When tetragonal VPt9Zn2 (space group P4/mmm) is calculated with r2SCAN meta-GGA, the DOS(EF) (with SOC) is 0.83 per eV per atom and the spin-orbit-corrected cohesive energy E_coh is 4.92 eV/atom.
We ran r2SCAN+rVV10 on LaIn2SnTe4 (space group P2/m) and found that its DOS(EF) (with SOC) is 0.50 per eV per atom.
We ran r2SCAN+rVV10 on orthorhombic H2I3 (space group Fdd2) and found that its DOS(EF) (with SOC) is 0.45 per eV per atom.
We ran r2SCAN meta-GGA on monoclinic Ca4MgIr (space group C2/c) and found that its DOS(EF) (with SOC) is 0.61 per eV per atom and its spin-orbit-corrected cohesive energy E_coh is 2.95 eV/atom.
We ran r2SCAN meta-GGA on Hf2V3Rh (space group R-3m) and found that its DOS(EF) (with SOC) is 0.47 per eV per atom and its spin-orbit-corrected cohesive energy E_coh is 5.58 eV/atom.
When hexagonal Y3Sc3RuBi2 (space group P-62m) is calculated with r2SCAN+rVV10, the DOS(EF) (with SOC) is 0.79 per eV per atom.
We ran r2SCAN meta-GGA on Ca5Pt2Sn5 (space group C2/m) and found that its DOS(EF) (with SOC) is 0.52 per eV per atom.
When tetragonal MgRh2Sb (space group I4/mmm) is calculated with r2SCAN meta-GGA, the DOS(EF) (with SOC) is 0.34 per eV per atom.
When trigonal BaLaIrO6 (space group P312) is calculated with r2SCAN meta-GGA, the DOS(EF) (with SOC) is 0.67 per eV per atom.
When tetragonal Ti2TaAl (space group P4/mmm) is calculated with r2SCAN meta-GGA, the DOS(EF) (with SOC) is 0.81 per eV per atom and the spin-orbit-corrected cohesive energy E_coh is 5.33 eV/atom.
We ran r2SCAN meta-GGA on hexagonal ScPtGa (space group P-62m) and found that its DOS(EF) (with SOC) is 0.59 per eV per atom.
When tetragonal Sr2GaBi5 (space group I4mm) is calculated with r2SCAN+rVV10, the DOS(EF) (with SOC) is 0.58 per eV per atom.
We ran r2SCAN meta-GGA on Sr3BiO6 (space group R-3) and found that its DOS(EF) (with SOC) is 0.63 per eV per atom.
We ran r2SCAN meta-GGA on orthorhombic Nb12ZnSn3 (space group Pmmm) and found that its DOS(EF) (with SOC) is 1.44 per eV per atom.
When monoclinic Sr2BiMgO6 (space group P21/c) is calculated with r2SCAN meta-GGA, the DOS(EF) (with SOC) is 0.60 per eV per atom.
When Fe2PtGa (space group P4/mmm) is calculated with r2SCAN meta-GGA, the DOS(EF) (with SOC) is 0.57 per eV per atom.
We ran r2SCAN meta-GGA on orthorhombic Sc3RhGaAl2Sn2 (space group Amm2) and found that its DOS(EF) (with SOC) is 0.30 per eV per atom.
When Ti2CoIr2CuAl2 (space group P-4m2) is calculated with r2SCAN meta-GGA, the DOS(EF) (with SOC) is 0.55 per eV per atom and the spin-orbit-corrected cohesive energy E_coh is 5.53 eV/atom.
When monoclinic Y4CoSb (space group P21/m) is calculated with r2SCAN meta-GGA, the DOS(EF) (with SOC) is 0.43 per eV per atom.
We ran r2SCAN meta-GGA on cubic PdCuAuZn (space group F-43m) and found that its DOS(EF) (with SOC) is 0.33 per eV per atom.
When rhombohedral BaLaPt2 (space group R-3m) is calculated with r2SCAN meta-GGA, the DOS(EF) (with SOC) is 0.52 per eV per atom.
We ran r2SCAN meta-GGA on rhombohedral La3Rh8Au (space group R-3m) and found that its DOS(EF) (with SOC) is 0.71 per eV per atom.
When orthorhombic AgTe5 (space group Cmcm) is calculated with r2SCAN+rVV10, the DOS(EF) (with SOC) is 0.51 per eV per atom.
We ran r2SCAN meta-GGA on Y3Ir8Zn (space group R3m) and found that its DOS(EF) (with SOC) is 0.86 per eV per atom and its spin-orbit-corrected cohesive energy E_coh is 6.04 eV/atom.
When monoclinic RbCuPuTe2Se (space group P21/m) is calculated with r2SCAN+rVV10, the DOS(EF) (with SOC) is 0.44 per eV per atom.
When monoclinic Au6Zn2In (space group C2/m) is calculated with r2SCAN meta-GGA, the DOS(EF) (with SOC) is 0.29 per eV per atom.
We ran r2SCAN+rVV10 on monoclinic K3Sc2HfTe6 (space group C2/m) and found that its DOS(EF) (with SOC) is 0.43 per eV per atom.
We ran r2SCAN meta-GGA on YAu2Zn4 (space group P42/mnm) and found that its DOS(EF) (with SOC) is 0.32 per eV per atom.
We ran r2SCAN meta-GGA on tetragonal Rb2BaAcF8 (space group I-4m2) and found that its DOS(EF) (with SOC) is 0.94 per eV per atom.
When monoclinic InMo6Te6 (space group C2/m) is calculated with r2SCAN+rVV10, the DOS(EF) (with SOC) is 0.39 per eV per atom.
We ran r2SCAN meta-GGA on BiZr2O2 (space group I4/mmm) and found that its DOS(EF) (with SOC) is 0.30 per eV per atom.
When monoclinic La3Pt4Al2 (space group C2/m) is calculated with r2SCAN meta-GGA, the DOS(EF) (with SOC) is 0.69 per eV per atom and the spin-orbit-corrected cohesive energy E_coh is 5.53 eV/atom.